DFT results

r2SCAN gives ordered Mg0.5Hg0.5S (space group P-4m2) a density-of-states mass of the electrons of 0.19 mₑ, a density-of-states mass of the holes of 1.81 mₑ, an electrons' least distance to the next band, among the states near their edge of 2.63 eV, an electron mass in the lightest direction of 0.18 mₑ, an electron mass in the heaviest direction of 0.22 mₑ and a distance from the electrons' edge to the other spin's of 0.00 eV.